{"formula": "(01-12) rhombohedral Cs2KVF6 surface", "sg": "R-3m, no. 166", "case": "outermost layer KVF4, subsurface F, from the bulk band edges", "xc": "HSE06", "CBM depth below vacuum [eV]": 1.42}
{"formula": "(101) tetragonal Co2IrO6 surface", "sg": "P42/mnm, no. 136", "case": "outermost layer O, subsurface Co, O and O, from the bulk band edges", "xc": "HSE06", "CBM depth below vacuum [eV]": 5.45}
{"formula": "(010) orthorhombic LaCuO3 surface", "sg": "Pbcm, no. 57", "case": "film 12.6 angstroms in thickness", "xc": "r²SCAN", "CBM depth below vacuum [eV]": 4.01}
{"formula": "CuInSiS4", "sg": "I-4", "case": "(112) surface, ending in 2 S over S, from the bulk band edges", "xc": "HSE06", "CBM depth below vacuum [eV]": 4.38}
{"formula": "(11-20) rhombohedral CaAgF3 surface", "sg": "R3c, no. 161", "case": "film 5.9 angstroms in thickness", "xc": "HISS", "CBM depth below vacuum [eV]": 2.33}
{"formula": "(100) orthorhombic Cs2MgCl4 surface", "sg": "Pnma, no. 62", "case": "outermost layer Cs, subsurface a half-occupied layer of Cl and Cs, from the bulk band edges", "xc": "r2SCAN+rVV10", "CBM depth below vacuum [eV]": 0.50}
{"formula": "PbTi2O6", "sg": "C2/m", "case": "(10-1) surface, ending in O over O and Ti, from the bulk band edges", "xc": "r²SCAN", "CBM depth below vacuum [eV]": 6.15}
{"formula": "(100) stannite Cu2HgGeTe4 surface", "sg": "I-42m, no. 121", "case": "film 9.2 angstroms in thickness", "xc": "HSEsol+SOC", "CBM depth below vacuum [eV]": 4.74}
{"formula": "(100) monoclinic Ca4Ru2O9 surface", "sg": "P21/c, no. 14", "case": "outermost layer a half-occupied layer of Ca, subsurface O and Ca, from the bulk band edges", "xc": "HSE06", "CBM depth below vacuum [eV]": 1.25}
{"formula": "(110) tetragonal PdSi3P4 surface", "sg": "I-42m, no. 121", "case": "outermost layer Si2P2, subsurface PdSiP2, from the bulk band edges", "xc": "r²SCAN", "CBM depth below vacuum [eV]": 4.60}
{"formula": "(001) tetragonal Ba2LaCo2TaO8 surface", "sg": "P4/mmm, no. 123", "case": "outermost layer a half-occupied layer of La, subsurface 2 O, from the bulk band edges", "xc": "r²SCAN", "remark": "The ionisation energy lies outside the usual range, so it may be wrong", "CBM depth below vacuum [eV]": 0.74}
{"formula": "Na2HfI6", "case": "2D slab", "xc": "r²SCAN", "CBM depth below vacuum [eV]": 4.02}
{"formula": "(100) tetragonal Ga2Al3As3Sb2 surface", "sg": "I-4m2, no. 119", "case": "film 4.2 angstroms in thickness", "xc": "GAM", "CBM depth below vacuum [eV]": 3.59}
{"formula": "(100) tetragonal AgCd2GaO4 surface", "sg": "I-42m, no. 121", "case": "film 5.1 angstroms in thickness", "xc": "r²SCAN", "CBM depth below vacuum [eV]": 5.23}
{"formula": "(010) triclinic MnSb2F12 surface", "sg": "P-1, no. 2", "case": "outermost layer a half-occupied layer of F, subsurface Sb, a half-occupied layer of F and Mn, from the bulk band edges", "xc": "r2SCAN+U+rVV10", "CBM depth below vacuum [eV]": 6.11}
{"formula": "(100) monoclinic SrTi2O5 surface", "sg": "C2, no. 5", "case": "outermost layer O, subsurface TiO, from the bulk band edges", "xc": "HSE06", "CBM depth below vacuum [eV]": 3.45}
{"formula": "(100) tetragonal AgScCr2O8 surface", "sg": "I-4m2, no. 119", "case": "outermost layer O, subsurface O and AgScCr2O4, from the bulk band edges", "xc": "HSE06", "CBM depth below vacuum [eV]": 5.47}
{"formula": "KEuPdO3", "sg": "C2/m", "case": "(100) surface, ending in O over EuO, from the bulk band edges", "xc": "HSE06", "CBM depth below vacuum [eV]": 1.94}
{"formula": "ZrNF", "sg": "P21/c", "case": "(11-1) surface, ending in F over N, from the bulk band edges", "xc": "r²SCAN", "CBM depth below vacuum [eV]": 3.03}
{"formula": "(010) orthorhombic BaLaAlO4 surface", "sg": "P212121, no. 19", "case": "outermost layer a half-occupied layer of La2O2, subsurface BaO, pattern: 1 of 2 that end so, from the bulk band edges", "xc": "HSE06", "CBM depth below vacuum [eV]": -1.10}
{"formula": "(001) monoclinic Sr2CoWO6 surface", "case": "outermost layer a half-occupied layer of Sr, subsurface O, from the bulk band edges", "xc": "r2SCAN+U", "CBM depth below vacuum [eV]": 0.92}
{"formula": "(10-12) hexagonal SiC surface", "sg": "P63mc, no. 186", "case": "outermost layer C (out of Si2C), subsurface Si, C (out of SiC), Si, C (out of SiC2), C (out of SiC), a half-occupied layer of Si, Si, SiC, Si, 2 C, C (out of SiC), Si2C, Si, Si, C, 2 C, SiC, 2 Si, Si and C, from the bulk band edges", "xc": "r²SCAN", "CBM depth below vacuum [eV]": 3.83, "observed": "SiC (4H, P63mc): surface electron affinity = 3.7 eV"}
{"formula": "(332) cubic Ba3P2 surface", "sg": "Ia-3, no. 206", "case": "outermost layer Ba, subsurface Ba, a half-occupied layer of P, Ba2P2, Ba3P2 (out of Ba5P2) and Ba, from the bulk band edges", "xc": "HSE06", "CBM depth below vacuum [eV]": 1.28}
{"formula": "(11-2) monoclinic BaZr2F10 surface", "sg": "C2/c, no. 15", "case": "outermost layer F (out of 3 F), subsurface 2 F, 2 F (out of 3 F) and F, from the bulk band edges", "xc": "HSE06", "CBM depth below vacuum [eV]": 3.16}